We ran r²SCAN+rVV10 on C₄H₅LiO₆ (No. 4) and found that its electron effective mass at 6° from the c axis is 2.0 m₀, its conduction-band effective mass 6° off the bc-plane normal is 29 m₀ and its electron mass parallel to the b-axis is 30 m₀.